Calculated properties

## rhombohedral BaScIn2O6 [R-3, #148]
MACE-MPA-0 (machine-learned potential) results
Hill shear modulus: 32.86 GPa
VRH-averaged elastic modulus E: 87.01 GPa
elastic stiffness c11: 152.8 GPa
elastic stiffness c12: 68.97 GPa
elastic stiffness c13: 42.96 GPa
elastic stiffness c33: 132.3 GPa